Calculated properties

compound; space group; method; result
Mo3Rh2Pt; P3m1; MS2; unit cell volume (6 atoms) 88.93 Å³
tetragonal CMoNZr; P4mm, no. 99; OFR2; unit cell volume (Z = 2) 90.57 Å³